Computed values

Formula	Symmetry	Theory	Result
Nb2O5	Pmmn, no. 59	MACE-MPA-0 (machine-learned potential)	unit-cell volume (Z = 2) 206.1 Å³; volume per atom 14.72 Å³
delta-AlO(OH)	Pmn2_1, no. 31	r2SCAN	unit-cell volume 56.24 Å³; number of formula units Z 2; volume per atom 7.030 Å³
MoPd2Au	P4/mmm, no. 123	r2SCAN	cell volume V 62.28 Å³; number of formula units Z 1
TaPd2Cu	I4/mmm, no. 139	PBEsol	conventional cell volume 114.3 Å³; number of atoms in the cell 8